Simulation summary

crystal  space group  observed  theory  a [Å]  c-axis lattice parameter [Å]  theoretical density [g/cc]  avg. NN distance r_NN [Å]
K3As  P63/mmc  a = 5.794, c = 10.242 Å (hexagonal), density = 2.14 g/cm³ (hexagonal, calculated from crystal structure)  PBEsol  5.756  10.20  2.182  3.343